DFT results

At the r²SCAN level, Li4HgNiO3 (No. 123) shows a total spin moment of 0.00 μB/formula unit.
At the PBEsol level, TaNi12Ge3 (P4/mmm) shows a total spin moment of 0.00 μB/formula unit.
According to PBEsol+U, Cu2NiSnO4 (No. 10) (remark: other calculations of this phase find no net moment) has a net magnetisation per formula unit of 2.0 Bohr magnetons.
At the r²SCAN level, EuS2 (No. 14) shows a net moment of 6.20 μB/formula unit.
According to r²SCAN, Cu2NiSnS4 (No. 5) has a net moment per formula unit of 0.00 μB.
According to r²SCAN, SrNiRuAs2 (No. 119) has a net moment of 0.48 μB/formula unit.
At the PBEsol level, MnGaNO (Pca21) (remark: not the ground state) shows a magnetic moment of 5.0 μB/formula unit.
At the PBEsol level, EuBi2O4I (No. 123) (remark: other calculations of this phase find no net moment) shows a magnetic moment of 6.0 μB/formula unit.
At the OFR2 level, CoIn2TiO6 (No. 146) (remark: another spin order may be lower) shows a net magnetic moment of 3.0 μB/formula unit.
According to r2SCAN+rVV10, KSbO3 (R-3) has a magnetic moment of 0.00 μB per formula unit.
According to SCAN, Ti3Co3Ge2Si (P-62m) (remark: another spin order may be lower) has a magnetic moment of 1.46 μB/formula unit.
According to r2SCAN+rVV10, Co2VSiGe (No. 63) (remark: another spin order may be lower) has a net magnetic moment of 2.86 μB/formula unit.